crystal  symmetry  theory  remark  result
La$_{2}$CCl  R$\bar{3}$m  r2SCAN  -  volume of the conventional unit cell (hexagonal axes) 284.2 Å³; number of atoms in the cell 12; volume per atom 23.68 Å³
Cd2Zn2Ta2O9  P-3c1  r2SCAN  -  volume of the conventional unit cell 361.2 Å³; number of formula units Z 2
Hg$_{2}$SeTe  R3m  Stillinger-Weber (force field)  -  volume of the conventional unit cell (hexagonal axes) 370.0 Å³; number of atoms in the cell 12; volume per atom 30.84 Å³
ScAlO3  C2/m  PBE  -  volume of the conventional unit cell 213.4 Å³; number of atoms in the cell 20; volume per atom 10.67 Å³
Ga$_{6}$ZnAg$_{5}$  C2/m  r2SCAN  -  volume of the conventional unit cell 405.1 Å³; number of formula units Z 2
Zn$_{7}$CuNi$_{4}$  P$\bar{1}$  r2SCAN  -  volume of the conventional unit cell 145.3 Å³; number of atoms in the cell 12
Zr$_{2}$CN  R$\bar{3}$m  r2SCAN  -  volume of the conventional unit cell (hexagonal axes, Z = 3) 150.9 Å³
Cu2Ag  C2/m  PET-OMat-S (machine-learned potential)  -  volume of the conventional unit cell 165.8 Å³; number of formula units Z 4; volume per atom 13.82 Å³
Al$_{4}$CoLa  Pmma  PBEsol  -  volume of the conventional unit cell (12 atoms) 212.7 Å³; volume per atom 17.72 Å³
stishovite (silicon(IV) oxide)  -  MACE-MPA-0 (machine-learned potential)  -  volume of the conventional unit cell (6 atoms) 48.73 Å³
FeMo$_{4}$Cr$_{5}$  P4/mmm  r2SCAN  doubtful  volume of the conventional unit cell 132.7 Å³; number of formula units Z 1
Os$_{5}$Re$_{4}$B  P2/m  r2SCAN  -  volume of the conventional unit cell (40 atoms) 538.8 Å³
YAl2  Fd-3m  r2SCAN  -  volume of the conventional unit cell (24 atoms) 484.0 Å³
InPt  Immm  r2SCAN  -  volume of the conventional unit cell (Z = 10) 411.4 Å³
W  Im-3m  PBE  -  volume of the conventional unit cell (2 atoms) 32.20 Å³
NiHf$_{2}$C  Cmcm  MACE-MPA-0 (machine-learned potential)  -  volume of the conventional unit cell (Z = 4) 229.7 Å³; volume per atom 14.36 Å³
RbPCl6  R-3m  r2SCAN+rVV10  -  volume of the conventional unit cell (hexagonal axes, Z = 3) 649.2 Å³; volume per atom 27.05 Å³
TlNaO$_{2}$  R$\bar{3}$m  r2SCAN  -  volume of the conventional unit cell (hexagonal axes) 160.9 Å³; number of formula units Z 3
PdRhSe4  P2/m  r2SCAN  -  volume of the conventional unit cell (6 atoms) 121.1 Å³
In$_{4}$NiZnO$_{8}$  F$\bar{4}$3m  PET-OMat-S (machine-learned potential)  -  volume of the conventional unit cell 741.6 Å³; number of atoms in the cell 56
HgPdLa  P$\bar{6}$2m  r2SCAN  -  volume of the conventional unit cell (Z = 3) 214.0 Å³; volume per atom 23.78 Å³
gallium monophosphide  R$\bar{3}$m  PBE  -  volume of the conventional unit cell (hexagonal axes, Z = 6) 256.2 Å³; volume per atom 21.35 Å³
Al$_{2}$Ge$_{2}$O$_{7}$  C2/m  SevenNet-l3i5 (machine-learned potential)  -  volume of the conventional unit cell (22 atoms) 243.1 Å³
TlSbSeS  F$\bar{4}$3m  PBE  -  volume of the conventional unit cell 1772 Å³; number of formula units Z 16; volume per atom 27.68 Å³